Simulation summary

The (100) surface of BaIrZnGa2 (P4/mmm) (ending in half a plane of BaGa over IrZnGa) was studied in r2SCAN, where its tensile surface stress averaged over directions equals 1.6 N/m.
Within r2SCAN, the (101) surface of MgPt5As (P4/mmm) (ending in half a plane of Pt over Pt and Pt) is found to have a tensile surface stress averaged over directions of 0.3 N/m.
Within r2SCAN, the TiFe4Sn(1 0 0) surface (No. 216) (outermost layer half a plane of Sn, subsurface 2 Fe) is found to have a tensile surface stress averaged over directions of 1.4 N/m.
the In2CrTiF8(0 1 0) surface (No. 2) (outermost layer half a plane of In, subsurface 2 F) was studied in r²SCAN+U+rVV10, where its tensile surface stress averaged over directions equals 0.3 N/m.
Within r²SCAN+rVV10, the (111) surface of Ba3MgO (Pm-3m) (ending in half a plane of O over Ba3Mg) is found to have a tensile surface stress averaged over directions of -0.4 N/m.
the Heusler Ni2NbSn(1 0 0) surface (outermost layer half a plane of Ni, subsurface NbSn) was studied in r2SCAN, where its tensile surface stress averaged over directions equals 0.4 N/m.
Within r2SCAN, the (101) surface of ScMg2Rh (I4/mmm) (ending in half a plane of Mg over Sc) is found to have a tensile surface stress averaged over directions of 0.8 N/m.
the BaPdSn(0 0 1) surface (No. 14) (outermost layer Pd, subsurface BaSn) was studied in r2SCAN, where its tensile surface stress averaged over directions equals 0.6 N/m.